Simulation summary

crystal, symmetry, functional, remark, E_f [eV/atom]
Au₃Ag₂In intermetallic, Pmmn, r2SCAN+SOC, doubtful: it includes the strain energy of another functional's geometry, -0.1
lanthanum gold antimonide LaAuSb, P6₃/mmc, PBEsol, -, -1.0